First-principles data

## ThCuGeP (No. 129)
r²SCAN results
unit cell volume (8 atoms): 153.8 Å³

## BaMg2S3 (P-3m1)
PBEsol results
unit cell volume: 129.2 Å³
number of atoms in the cell: 6

## BaCr2SnS5 (P-1)
r²SCAN results
unit cell volume: 424.8 Å³
number of formula units Z: 2

## Ca2HfSe4 (I4/mmm)
MACE-MPA-0 (machine-learned potential) results
unit cell volume (14 atoms): 393.1 Å³

## CsLaTiO4 (P21/m)
r²SCAN results
unit cell volume: 291.3 Å³
number of atoms in the cell: 14

## MgAu2Zn6 (C2/m)
r²SCAN results
unit cell volume: 288.2 Å³
number of atoms in the cell: 18

## Mg₂ZnNpO₆ (No. 146)
r²SCAN+U results
unit cell volume (hexagonal axes): 342.6 Å³
number of formula units Z: 3
volume per atom: 11.42 Å³

## wurtzite cuprous hydride
MS2 results
unit cell volume: 31.08 Å³
number of atoms in the cell: 4

## ordered CdSe₀.₅Te₀.₅ (No. 166)
PBEsol results
unit cell volume (hexagonal axes, 12 atoms): 297.6 Å³

## antifluorite dipotassium selenide
PBE results
unit cell volume (Z = 4): 464.6 Å³

## dinickel boride (No. 225)
r²SCAN+rVV10 results
unit cell volume: 110.9 Å³
number of atoms in the cell: 12

## Ir₂PtRuSi₄ (No. 6)
vdW-DF-C09 results
unit cell volume: 113.9 Å³
number of formula units Z: 1

## Nb3WMo4 (P4/mmm)
LDA results
unit cell volume (Z = 1): 126.7 Å³

## SrNiBN (No. 129)
PBE results
unit cell volume: 107.1 Å³
number of formula units Z: 2

## wurtzite aluminium nitride
LDA results
unit cell volume (Z = 2): 41.09 Å³

## Cu₄Cl₃Br (No. 156)
GFN1-xTB (tight binding) results
unit cell volume: 173.9 Å³
number of formula units Z: 1